| Compound | Symmetry | Theory | Volume of the conventional unit cell (14 atoms) [Å³] |
|---|---|---|---|
| Cs$_{2}$MnAt$_{4}$ | I-42m | r²SCAN+rVV10 | 683.8 |